formula & functional & remark & electron barrier [eV] & hole barrier [eV] \\
\hline
single-layer WS$_{2}$ contacted by HfTe$_{2}$ & r2SCAN+rVV10 with HSE06 band edges & this method failed a lab check: a barrier's change between two contacts, against spectra & 1.047 & 1.019 \\